hexagonal La2Cu2I (lanthanum copper iodide) [P-6m2, no. 187] was studied in PBEsol with the coupling to phonons, where its Sommerfeld coefficient equals 13.47 mJ/(mol K²).
Within PBEsol with the coupling to phonons, rhombohedral NaLi4 intermetallic [R-3m, no. 166] is found to have a Sommerfeld coefficient of 7.51 mJ/(mol K²).
Within PBEsol with the coupling to phonons, rhombohedral Rh3InSnSe2 (rhodium indium tin selenide) [R-3m, no. 166] is found to have a Sommerfeld coefficient of 4.42 mJ/(mol K²).
Ti2NH [R-3m] was studied in PBEsol with the coupling to phonons, where its Sommerfeld coefficient equals 4.46 mJ/(mol K²).
tetragonal La5ThIn2 intermetallic [I4/mmm, no. 139] was studied in PBEsol with the coupling to phonons, where its Sommerfeld coefficient equals 74.48 mJ/(mol K²).
Within PBEsol with the coupling to phonons, tetragonal Cs2AgGeBr4Cl2 [I4/mmm, no. 139] is found to have a Sommerfeld coefficient of 4.87 mJ/(mol K²).
tetragonal SrAu2Ge2 (strontium gold germanide) [I4/mmm, no. 139] was studied in PBEsol with the coupling to phonons, where its Sommerfeld coefficient equals 6.30 mJ/(mol K²).
BaPdPtZn2 [I4mm] was studied in PBEsol with the coupling to phonons, where its Sommerfeld coefficient equals 5.52 mJ/(mol K²).
orthorhombic RbBa2O (rubidium barium oxide) [Cmme, no. 67] was studied in PBEsol with the coupling to phonons, where its Sommerfeld coefficient equals 9.07 mJ/(mol K²).
Within PBEsol with the coupling to phonons, hexagonal BaAlGe (barium aluminum germanide) [P63/mmc, no. 194] is found to have a Sommerfeld coefficient of 7.92 mJ/(mol K²).